Computed values

amorphous Ge15Te85 by r2SCAN with HSE06's shift (remark: a learned potential made the glass) => refractive index at 1550 nm 4.587
amorphous Te-As-Ge (32 at.% As and 31 at.% Ge, balance Te) by r2SCAN with HSE06's shift (remark: a learned potential made the glass) => refractive index at 1550 nm 4.399
amorphous Se-As (7 at.% As, balance Se) by r2SCAN with HSE06's shift (remark: a learned potential made the glass) => refractive index at 1550 nm 2.621